First-principles data

chopinite Mg3P2O8
functional: r2SCAN meta-GGA
square root of the a-axis mean-square displacement of O at 298 K: 0.083 angstrom
rms vibrational amplitude of O in the b direction at 298 K: 0.076 angstrom
u_rms,∥c(O, 298 K): 0.081 angstrom

ZrV (space group P4/nmm)
functional: r2SCAN meta-GGA
largest on-site spin moment (sphere-integrated): 1.88 μ_B

Ru5TaSc2Si2 (space group P4/mbm, no. 127), recoil-free γ-ray resonance absorption by ruthenium-99
functional: r2SCAN meta-GGA
average isomer shift relative to Ru metal: -0.24 mm/s

Cu2PdTi2 (space group P4/nmm, no. 129)
functional: r2SCAN meta-GGA
N(E) within ~0.2 eV of E_F: 0.454 states/eV per atom

cubic LaSb(100) covered by bcc Nb(100)
functional: r²SCAN+rVV10
work of separation W_sep: 2.47 J/m2
shortest interatomic distance across the interface: 3.01 angstrom
work function of Nb minus that of LaSb: -0.19 eV

BaSnF4 (space group P4/nmm), F vacancy, site 2c at 0.25 0.25 0.81, in the growth that favours it most
functional: r²SCAN+rVV10 with HSE06 band edges
formation energy E_f of the defect with charge +1 for a Fermi level at the top of the valence band: -2.12 eV
formation energy E_f of the defect with charge 0 for a Fermi level at the top of the valence band: 1.38 eV
formation energy E_f of the defect with charge -1 for a Fermi level at the top of the valence band: 5.60 eV

Sc3BS6 (space group Cmc21)
functional: r²SCAN+SOC
energy separation of the spin-split valence bands: 6 meV
spin splitting Δ_CB: 0.00 meV

Bi2PtSr6 (space group P-62m, no. 189)
functional: r²SCAN+rVV10
formation enthalpy: -0.80 eV per atom

η-Ti3N2 (space group R-3m)
functional: r2SCAN meta-GGA
theoretical energy gap: 0.00 eV

Li3GdB2O6 (space group P21/c, no. 14)
functional: r2SCAN meta-GGA
conduction-band density-of-states effective mass: 44 m_0
conduction-band effective DOS at 300 K: 7.4e+21 per cm³
energy separation to the next conduction band of the same spin: 0.00 eV
m_h: 5.6 m_0
m*_DOS,h: 5.1 m_0
effective density of states at the valence band edge at 300 K: 2.9e+20 per cm³

Zn2Sn2AsP3 (space group C2), (110) surface
functional: r2SCAN meta-GGA
remark: may be polar
surface energy: 0.89 J/m2

Fe2NdSi2 (space group I4/mmm, no. 139), (101) facet, Nd termination above Fe and, on the other side, Fe termination above Si
functional: r2SCAN meta-GGA
mean surface energy γ: 1.80 J/m2
mean direction-averaged surface stress (tensile positive): 0.0 N/m